Simulation summary

formula & symmetry & theory & result \\
\hline
monoclinic CuHgZrI6 & Cm, no. 8 & r2SCAN+rVV10 & ΔE_hull 78 meV atom⁻¹; cohesive energy per atom 2.80 eV atom⁻¹; N(EF) 0.16 per eV per atom; band value of the electronic specific heat coefficient 3.51 mJ/(mol K²); calculated density 5.53 g/cm³; ΔHf (incl. SOC) -0.609 eV atom⁻¹ \\
tetragonal ZrIn3 & I4/mmm, no. 139 & r2SCAN meta-GGA & ΔE_hull 0.0 meV atom⁻¹; cohesive energy per atom 3.55 eV atom⁻¹; N(EF) 0.28 per eV per atom; band value of the electronic specific heat coefficient 2.64 mJ/(mol K²); calculated density 8.12 g/cm³ \\